compound; symmetry; functional; remark; result
CuInSn; P42/mmc; r2SCAN; -; "unit-cell volume 128.3 Å³; number of formula units Z 2; volume per atom 21.39 Å³"
monoclinic indium gallium tantalum oxide (In₃GaTa₄O₁₆); #5; PET-OMat-S (machine-learned potential); -; "unit-cell volume 582.7 Å³; number of atoms in the cell 48"
rhombohedral rubidium potassium oxide (RbKO); #166; TPSS; -; unit-cell volume (hexagonal axes, 18 atoms) 443.1 Å³
rock-salt SnS; Fm-3m; vdW-DF2; -; unit-cell volume (8 atoms) 226.6 Å³
L12 ScIr₃; #221; rSCAN; -; "unit-cell volume 60.49 Å³; number of atoms in the cell 4"
tetragonal copper thallium sulfide (CuTlS₂); #115; PET-OMat-S (machine-learned potential); -; "unit-cell volume 91.80 Å³; number of formula units Z 1"
tetragonal Ca₃LaNi₂Co₂N₄; #81; r2SCAN; -; "unit-cell volume 182.6 Å³; number of formula units Z 1; volume per atom 15.22 Å³"
orthorhombic V-Pd-Au compound VPd₂Au; #63; HISS; "not the ground state; doubtful"; "unit-cell volume 256.9 Å³; number of formula units Z 4"
orthorhombic In₄Se₅S; #44; r2SCAN+rVV10; -; "unit-cell volume 2125 Å³; number of formula units Z 8; volume per atom 26.56 Å³"
NaAl(CN2)2; Pbcn; B3LYP; -; "unit-cell volume 356.5 Å³; number of atoms in the cell 32"
Sr3WCr2MnCu2; P-3m1; r2SCAN; -; unit-cell volume (Z = 4) 949.0 Å³
monoclinic scandium hafnium nitride (ScHf₆N); #15; r2SCAN; -; unit-cell volume (Z = 4) 642.6 Å³